{"formula": "La2Pt4GeSi3", "sg": "P-4m2, #115", "xc": "r²SCAN", "per-atom electron population of the occupied La(5d) states": 2.2, "occupied La 5d band centre relative to EF [eV]": -2.99, "per-atom electron population of the occupied La(4f) states": 0.2, "occupied La 4f band centre relative to EF [eV]": -2.39, "per-atom electron population of the occupied Pt(5d) states": 8.9, "occupied Pt 5d band centre relative to EF [eV]": -4.18}
{"formula": "CoNi2", "sg": "I41/amd, #141", "xc": "r²SCAN", "per-atom electron population of the occupied Co(3d) states": 7.7, "occupied Co 3d band centre relative to EF [eV]": -3.12, "per-atom electron population of the occupied Ni(3d) states": 8.8, "occupied Ni 3d band centre relative to EF [eV]": -2.51}
{"formula": "Ba2LaTaO6", "sg": "R-3, #148", "xc": "r²SCAN", "per-atom electron population of the occupied Ba(5p) states": 5.9, "centre of gravity of the occupied Ba 5p states with respect to the top of the valence band [eV]": -10.71, "per-atom electron population of the occupied La(5d) states": 1.3, "centre of gravity of the occupied La 5d states with respect to the top of the valence band [eV]": -2.17, "per-atom electron population of the occupied La(4f) states": 0.3, "centre of gravity of the occupied La 4f states with respect to the top of the valence band [eV]": -1.13}
{"formula": "Sr3WN3", "sg": "Cmcm, #63", "xc": "r²SCAN", "per-atom electron population of the occupied W(5d) states": 4.1, "occupied W 5d band centre relative to EF [eV]": -4.23, "per-atom electron population of the occupied N(2p) states": 4.4, "occupied N 2p band centre relative to EF [eV]": -4.15}